DFT results

We ran DFT (r2SCAN) on As2 In1 O8 Y1 in I$\bar{4}$m2 and found that its electron polaron coupling constant α is 1.74, its conduction-band polaron binding energy is 107 meV, its electron polaron effective mass is 0.51 m_e, its hole Fröhlich coupling constant is 5.16, its polaronic binding energy of a hole is 335 meV and its effective mass of the hole polaron is 16 m_e. When electrons in C$_8$H$_4$O$_4$Sn in C2 is calculated with r2SCAN+SOC, the Seebeck coefficient S at T = 900 K and doping concentration 1e+18 cm⁻³ is -740 μV/K, the Seebeck coefficient S at T = 900 K and doping concentration 1e+19 cm⁻³ is -542 μV/K, the Seebeck coefficient S at T = 900 K and doping concentration 1e+20 cm⁻³ is -343 μV/K and the Seebeck coefficient S at T = 900 K and doping concentration 1e+21 cm⁻³ is -145 μV/K. We ran r2SCAN+U on MnGaRhO6 in P42nm and found that its orbital-resolved DOS at E$_F$ for Mn 3d (eV⁻¹ per Mn atom) is 0.004, its orbital-resolved DOS at E$_F$ for Ga 4s (eV⁻¹ per Ga atom) is 0.00, its orbital-resolved DOS at E$_F$ for Ga 4p (eV⁻¹ per Ga atom) is 0.002, its orbital-resolved DOS at E$_F$ for Rh 4d (eV⁻¹ per Rh atom) is 0.063 and its orbital-resolved DOS at E$_F$ for O 2p (eV⁻¹ per O atom) is 0.025. When Co1 Fe7 in P4/mmm is calculated with DFT-PBEsol, the current-weighted carrier mean free path ℓ (300 K) is 11 nm and the spin polarisation of the current towards the majority spin is 18 %.